Calculated properties

| Crystal | Symmetry | Method | Effective mass of electrons [mₑ] |
|---|---|---|---|
| Re2CoSr4O12 | R-3m | r2SCAN+U | 2.40 |
| Cd4Li3RbF12 | Im-3 | DFT (r2SCAN) | 0.54 |